| Crystal | Space group | Case | Theory | Remark | Result | measured |
|---|---|---|---|---|---|---|
| RbMgMnCl6 | C2 | (100) surface, 6.5 Å film | r2SCAN | - | surface electron affinity 6.35 eV | - |
| BiInO3 | #15 | (111)-oriented surface, top layer a half layer of O, then Bi, from the bulk band edges | HSE06 | - | surface electron affinity 2.31 eV | - |
| LiBa2ReN4 | #11 | (001)-oriented surface, top layer Ba, then LiN, from the bulk band edges | r2SCAN | - | surface electron affinity 1.00 eV | - |
| KSn(C2O4)F | #14 | (101)-oriented surface, top layer 2 O (out of 3 O), then SnC, C, O (out of 3 O) and OF, from the bulk band edges | r2SCAN+rVV10 | - | surface electron affinity 3.27 eV | - |
| Rb2CuBr3 | #62 | (100)-oriented surface, top layer Rb, then Br and Br, from the bulk band edges | HSE06 | - | surface electron affinity 1.02 eV | - |
| Ag2Sn3Se4 | #12 | (110)-oriented surface, top layer Sn, then AgSe, from the bulk band edges | HSE06 | - | surface electron affinity 4.15 eV | - |
| La5Gd3O12 | #1 | (010)-oriented surface, top layer GdO3, then La, from the bulk band edges | r2SCAN | - | surface electron affinity 0.53 eV | - |
| RbLi6(BO3)2F | #62 | (010)-oriented surface, top layer RbF, then Li, from the bulk band edges | r2SCAN | - | surface electron affinity -0.23 eV | - |
| CaPd3Ti4O12 | Im-3 | (310) surface, ending in O over 2 Ti (out of Pd2Ti2) and O, from the bulk band edges | HSE06 | - | surface electron affinity 3.87 eV | - |
| Hf3SiO8 | #121 | (001)-oriented surface, top layer 2 O, then 2 Hf, from the bulk band edges | r2SCAN | - | surface electron affinity 2.95 eV | - |
| Ba3CaSi2 | #72 | (010)-oriented surface, top layer Ba, then Si, from the bulk band edges | r2SCAN | - | surface electron affinity 1.67 eV | - |
| K2LiAlH6 | #166 | (01-12)-oriented surface, top layer K, then H, from the bulk band edges | HSE06 | - | surface electron affinity 0.19 eV | - |
| FrLiMgTe2 | I-4m2 | (100) surface, 6.9 Å film | HISS | doubtful: the cells may differ in a second way, such as a distortion that only some of them made, so their differences needn't come from the stated change | surface electron affinity 2.80 eV | - |
| BaZrF6 | Cmme | (201) surface, ending in 4 F over 2 F, from the bulk band edges | r2SCAN | - | surface electron affinity 1.83 eV | - |
| MgZn5O6 | C2/m | (100) surface, 12.8 Å film | HISS | - | surface electron affinity 2.70 eV | - |
| Er2O2Se | #164 | (01-11)-oriented surface, top layer O, then Er, from the bulk band edges | HSE06 | 4f levels left out | surface electron affinity 2.30 eV | - |
| Bi12SiO20 | #197 | (110)-oriented surface, top layer Bi, then 3 O, from the bulk band edges | r2SCAN | - | surface electron affinity 2.74 eV | - |
| K2PdS8O26 | P-1 | (001) surface, ending in O over O and K, from the bulk band edges | r2SCAN | - | surface electron affinity 4.81 eV | - |
| pyrite-type RuS2 | #205 | (110)-oriented surface, top layer S, then Ru2S2, from the bulk band edges | HSE06 | - | surface electron affinity 4.37 eV | - |
| Cd5HgTe6 | C2 | (100) surface, 20.7 Å film | r2SCAN | - | surface electron affinity 4.17 eV | - |
| InWO4 | Cmmm | (331) surface, ending in O over InWO2, from the bulk band edges | r2SCAN+U | - | surface electron affinity 4.69 eV | - |
| cubic ZrO2 | #225 | (331)-oriented surface, top layer O, then Zr, from the bulk band edges | HSE06 | - | surface electron affinity 1.87 eV | ZrO2 (phase not stated): surface electron affinity 2.5 eV |
| W2S2SeTe | - | sheet | WC+SOC | doubtful | electron affinity 4.16 eV | - |
| Pb2CdSTe2 | #164 | (11-20)-oriented surface, film 6.5 angstroms in thickness | r2SCAN | - | surface electron affinity 4.00 eV | - |